Calculated properties

formula; space group; case; method; remark; result
hafnium nitride (HfN); #194; (11-20) surface, 7.9 Å thick; r²SCAN; -; E_surf 2.65 J/m^2
Ti5NbNi6; #71; -; PBEsol; -; formation energy per atom -0.38 eV/atom
ScRhPdCd; #216; -; PBEsol+SOC; -; density of states N(E) averaged over approximately EF ± 0.2 eV 0.550 states/eV per atom
Sc4AsS3; #139; -; r²SCAN; -; density of states N(E) averaged over approximately EF ± 0.4 eV 0.473 states/eV per atom
InGa3As2Sb2; #160; (11-20) plane strained biaxially by +3%; r²SCAN0+SOC; -; calculated bandgap energy 0.44 eV
Rb4VS4; #137; -; r²SCAN+rVV10; -; "electron effective mass mn* (density of states) 8.2 m_e; effective density of states at the conduction band edge at 300 K 5.9e+20 cm⁻³; spacing of the two lowest conduction bands in the spin channel of the CBM 0.00 eV; exchange splitting between the conduction band minima of the two spin channels 0.74 eV; effective mass (holes) 9.6 m_e; hole DOS effective mass 4.2 m_e"
LiSr2InI6; #146; -; r²SCAN+rVV10; -; "Vzz(Li) 0.00 ×10²¹ V/m²; Vzz(In) 0.36 ×10²¹ V/m²; EFG asymmetry parameter η at the In site 0.00; absolute value of eQV_zz/h at the indium nucleus 6.69 MHz; maximum indium nuclear quadrupole resonance (NQR) frequency 1.11 MHz"
BaIr3Sn2; #191; -; r²SCAN; -; "Re(ε) at 633 nm -2.9; ε2 at 633 nm 17"
Sc4HfN4; #166; (10-11) surface, 11.0 Å thick; PBEsol; -; E_surf 2.51 J/m^2
SrGaSbO5; C2/c; holes; HSE06 with spin–orbit coupling; -; "Seebeck coefficient S at T = 900 K and doping concentration 1e+18 cm⁻³ 798 μV/K; Seebeck coefficient S at T = 900 K and doping concentration 1e+19 cm⁻³ 600 μV/K; Seebeck coefficient S at T = 900 K and doping concentration 1e+20 cm⁻³ 401 μV/K; Seebeck coefficient S at T = 900 K and doping concentration 1e+21 cm⁻³ 201 μV/K"
BiSb3S3; #166; (0001) plane strained biaxially by +2%; rVV10; -; "density of states N(E) averaged over approximately EF ± 0.4 eV 0.135 states/eV per atom; ΔE vs. the undeformed cell 5.784 meV/atom; mean biaxial stress (tension positive) 1.626 GPa"
K3Pm3ZrS8; #166; -; r²SCAN+rVV10; 4f levels left out; "formation energy relative to the convex hull 19 meV/atom; calculated density 3.58 g/cc"